According to r2SCAN+rVV10 with HSE06 band edges, ZnGeAs2(100)/GaAs(100), coincidence cell 2 has a valence band step from GaAs to ZnGeAs2 of 0.0951 eV and a conduction band step from GaAs to ZnGeAs2 of -0.190 eV.

According to r2SCAN+rVV10 with HSE06 band edges, AlSb(110)/HfS2(0001) has a valence band step from HfS2 to AlSb of 1.47 eV and a conduction band step from HfS2 to AlSb of 1.18 eV.

According to r2SCAN+rVV10 with HSE06 band edges, c-BN(110)/Y2O3(110) has a valence band step from Y2O3 to BN of 1.14 eV and a conduction band step from Y2O3 to BN of 1.25 eV.

According to r2SCAN+rVV10 with HSE06 band edges, AgCu2PS4(010)/KPrS2(0001) (remark: 4f levels left out) has a valence band step from KPrS2 to AgCu2PS4 of -1.92 eV and a conduction band step from KPrS2 to AgCu2PS4 of -2.50 eV.

At the r2SCAN+rVV10 with HSE06 band edges level, SnSe(100) (Pnma)/CuSbS2(001) shows a valence band step from CuSbS2 to SnSe of 0.74 eV and a conduction band step from CuSbS2 to SnSe of 0.08 eV.

At the r2SCAN+rVV10 with HSE06 band edges level, InS(100)/Ga2AsP(100) [zincblende (110)] shows a valence band step from Ga2AsP to InS of -1.54 eV and a conduction band step from Ga2AsP to InS of -1.41 eV.

At the r2SCAN+rVV10 with HSE06 band edges level, Pna21 BiInO3(010) on C2/m BaBiO3(111), fit 2 shows a valence band step from BaBiO3 to BiInO3 of -0.774 eV and a conduction band step from BaBiO3 to BiInO3 of 2.48 eV.

At the r2SCAN+rVV10 with HSE06 band edges level, ZnWO4(111)/InSb(110) shows a valence band step from InSb to ZnWO4 of -3.39 eV and a conduction band step from InSb to ZnWO4 of 0.867 eV.

According to r2SCAN+rVV10, I-42d CuGaTe2(110) on I-42d CuInSe2(110) has a valence band step from CuInSe2 to CuGaTe2 of 0.38 eV.

At the r2SCAN+rVV10 with HSE06 band edges level, Ho2O3(100)/GeAsSe(001) (remark: 4f levels left out) shows a valence band step from GeAsSe to Ho2O3 of -0.121 eV and a conduction band step from GeAsSe to Ho2O3 of 3.14 eV.

At the r2SCAN+rVV10 with HSE06 band edges level, MgTiO3(10-14)/Zn2SiO4(11-20) shows a valence band step from Zn2SiO4 to MgTiO3 of -0.264 eV and a conduction band step from Zn2SiO4 to MgTiO3 of 0.152 eV.

At the r2SCAN+rVV10 with HSE06 band edges level, BeO(10-10)/Li3As(10-10) shows a valence band step from Li3As to BeO of -4.99 eV and a conduction band step from Li3As to BeO of 3.52 eV.

At the r2SCAN+rVV10 with HSE06 band edges level, Bi2Te2Se(0001)/BaO(100) shows a valence band step from BaO to Bi2Te2Se of 0.112 eV and a conduction band step from BaO to Bi2Te2Se of -2.82 eV.

According to r2SCAN+rVV10 with HSE06 band edges, ZnTe(100)/cubic CuI(100), coincidence cell 2 (remark: not checked against measurements) has a valence band step from CuI to ZnTe of -0.35 eV and a conduction band step from CuI to ZnTe of -0.87 eV.

At the r2SCAN+rVV10 with HSE06 band edges level, cubic ZnS(110)/TiO2(100) (P4_2/mnm) shows a valence band step from TiO2 to ZnS of 1.81 eV and a conduction band step from TiO2 to ZnS of 1.84 eV.

At the r2SCAN+rVV10 with HSE06 band edges level, Ga2AsP(112) [zincblende (110)]/AlInP2(112) [zincblende (110)], coincidence cell 2 (remark: not checked against measurements) shows a valence band step from AlInP2 to Ga2AsP of 0.50 eV and a conduction band step from AlInP2 to Ga2AsP of 0.07 eV.